At the OFR2 level, intermetallic ZrAuGa (space group No. 194) shows a unit cell volume (6 atoms) of 106.6 Å³.